Calculations on tetragonal Sr₂CaGa₂ (No. 127) with r²SCAN yield a saturation magnetization of 0.017 T and an electron spin polarisation at εF of 19 %. Calculations on rhombohedral Am₇O₁₂ (No. 148) with r²SCAN yield a saturation magnetization of 1.60 T and an electron spin polarisation at εF of 100 %.